Computed values

ScYSi2O7 (space group C2, #5) was studied in r2SCAN, where its elastic stiffness constant C44 equals 77.3 GPa, its elastic stiffness constant C55 equals 91.7 GPa, its elastic stiffness constant C66 equals 60.6 GPa, its elastic stiffness constant C15 equals -12.1 GPa, its elastic stiffness constant C25 equals 43.4 GPa and its elastic stiffness constant C35 equals 17.9 GPa.
Within r²SCAN+rVV10, La6BiAs3Te2 (space group C2/m) is found to have an elastic stiffness constant C44 of 66.6 GPa, an elastic stiffness constant C55 of 30.9 GPa, an elastic stiffness constant C66 of 26.2 GPa, an elastic stiffness constant C15 of 18.9 GPa, an elastic stiffness constant C25 of -10.8 GPa and an elastic stiffness constant C35 of -8.6 GPa.